First-principles data

With DFT-r2SCAN, we obtain for monoclinic PdIn3Sn [C2/m] a reflectance at a wavelength of 450 nm of 75 %, a reflectance at a wavelength of 550 nm of 76 %, a reflectance at a wavelength of 633 nm of 75 % and a reflectance at a wavelength of 650 nm of 76 %.
Calculations on Ba12Cl5F19 [P-62m] with DFT-r2SCAN (remark: signs depend on the cell's orientation) yield an electro-optical coefficient r11 of 0.15 pm/V.
Calculations on roemerite (Fe3(SO4)4·14H2O) with r2SCAN+U+rVV10 yield an E_above_hull of 2 meV atom⁻¹ and a calculated density of 2.28 g/cm^3. In the lab, it shows a density of 2.173 g/cm³ (roemerite, calculated from X-ray cell).
Calculations on glassy Ge0.33S0.3Se0.29Si0.08 with r2SCAN+rVV10 (remark: a learned potential made the glass) yield a site-averaged Ge Born charge of 2.19 e, a site-averaged S Born charge of -1.71 e, a site-averaged Se Born charge of -1.43 e and a site-averaged Si Born charge of 2.58 e.